Computed values

When Sc$_6$O in P$\bar{3}$1m, trigonal is calculated with TPSS, the unit-cell volume (Z = 1) is 144.5 Å³. We ran GGA-PBEsol on CdZnMg$_4$O$_6$ in C2/m, monoclinic and found that its volume of the conventional unit cell is 242.0 Å³ and its number of formula units Z is 2. When spinel In$_2$CdO$_4$ in Fd$\bar{3}$m, cubic is calculated with vdW-DF-cx, the volume of the unit cell (Z = 8) is 799.5 Å³ and the volume per atom is 14.28 Å³. When Ta$_4$HfC$_5$ in I4/m, tetragonal is calculated with r²SCAN, the cell volume V (20 atoms) is 226.6 Å³. We ran PET-OMat-S (machine-learned potential) on Co$_3$Cr$_2$ in I4/mmm, tetragonal and found that its volume of the conventional unit cell is 107.8 Å³ and its number of atoms in the cell is 10. When Nb$_2$Ta$_3$C$_5$ in C2/m, monoclinic is calculated with r²SCAN, the unit cell volume is 223.8 Å³, the number of formula units Z is 2 and the volume per atom is 11.19 Å³. We ran GGA-PBEsol on Ga$_4$CO$_4$ in I$\bar{4}$, tetragonal and found that its unit-cell volume (Z = 2) is 233.1 Å³. When Rb2SeCl6 in Fm-3m is calculated with vdW-DF-C09, the cell volume V (Z = 4) is 959.4 Å³. When TlCaN in P4/nmm, tetragonal is calculated with r²SCAN, the volume of the unit cell is 116.0 Å³ and the number of atoms in the cell is 6. When AgNaS in I4/mmm, tetragonal is calculated with r²SCAN, the unit cell volume is 659.8 Å³ and the number of formula units Z is 8. We ran PET-MAD-S 1.6 (machine-learned potential) on L12 GaPt$_3$ and found that its cell volume V is 59.74 Å³ and its number of formula units Z is 1. When Ga$_2$HgMnSr in P4/mmm, tetragonal is calculated with r²SCAN, the conventional cell volume is 115.5 Å³, the number of atoms in the cell is 5 and the volume per atom is 23.10 Å³. When In$_2$ZnBaGe in Imm2, orthorhombic is calculated with PET-OMat-S (machine-learned potential), the unit cell volume (10 atoms) is 271.7 Å³ and the volume per atom is 27.17 Å³. We ran GGA-PBEsol on AgGdMg in P$\bar{6}$2m, hexagonal (remark: not the ground state) and found that its unit-cell volume is 209.1 Å³ and its number of formula units Z is 3. We ran MACE-MPA-0 (machine-learned potential) on Ba3GeS3O2 in Cmm2 and found that its unit-cell volume is 482.6 Å³ and its number of formula units Z is 2. When Hf2TaN2 in R3m is calculated with r²SCAN, the volume of the unit cell (hexagonal axes, 15 atoms) is 198.2 Å³. When In4GaAs5 in I-4 is calculated with r²SCAN, the conventional cell volume is 544.8 Å³ and the number of formula units Z is 2. We ran r²SCAN on Fe$_8$Nb$_3$Sc in P3m1, trigonal and found that its unit cell volume is 167.0 Å³ and its number of formula units Z is 1. We ran PET-OMAD-S (machine-learned potential) on Pt2CuIn4 in R-3m and found that its conventional cell volume (hexagonal axes, Z = 3) is 429.6 Å³. We ran GGA-PBEsol on Zn3HgSn8 in Pm-3m and found that its cell volume V is 304.2 Å³, its number of formula units Z is 1 and its volume per atom is 25.35 Å³. We ran r²SCAN on WInO$_3$ in Pm$\bar{3}$m, cubic and found that its volume of the unit cell is 62.76 Å³ and its number of atoms in the cell is 5. When NaInO2 in R-3m is calculated with r²SCAN+rVV10, the conventional cell volume (hexagonal axes) is 146.6 Å³, the number of atoms in the cell is 12 and the volume per atom is 12.22 Å³. When Ag$_2$Ca$_3$AsP$_3$ in Cm, monoclinic is calculated with BEEF-vdW, the volume of the unit cell is 403.6 Å³, the number of atoms in the cell is 18 and the volume per atom is 22.42 Å³. We ran HSE06+D3 on CdTe in P42/mnm and found that its unit cell volume (Z = 4) is 281.9 Å³ and its volume per atom is 35.24 Å³. We ran r²SCAN+rVV10 on KLaGeSe4 in P21 and found that its unit cell volume (14 atoms) is 412.2 Å³. We ran r²SCAN on Rh$_3$Ti$_6$Y in Cmcm, orthorhombic and found that its volume of the conventional unit cell (Z = 4) is 685.2 Å³. We ran r²SCAN on matlockite (PbClF) and found that its cell volume (Z = 2) is 122.6 Å³. When LiMnF4 in I41md is calculated with r²SCAN+U, the volume of the unit cell (24 atoms) is 266.9 Å³. When EuBaCs$_2$I$_6$ in P31c, trigonal is calculated with GGA-PBE, the unit cell volume is 1177 Å³ and the number of atoms in the cell is 20. When WTeCr$_2$O$_{12}$ in P4, tetragonal is calculated with GGA-PBEsol, the cell volume (16 atoms) is 193.9 Å³ and the volume per atom is 12.12 Å³. We ran SevenNet-0+D3(BJ) (machine-learned potential) on TiSiN$_2$O in Cm, monoclinic and found that its conventional cell volume (Z = 4) is 261.8 Å³. We ran r²SCAN on W$_2$TaC$_2$ in R$\bar{3}$m, rhombohedral and found that its volume of the conventional unit cell (hexagonal axes, 15 atoms) is 178.7 Å³.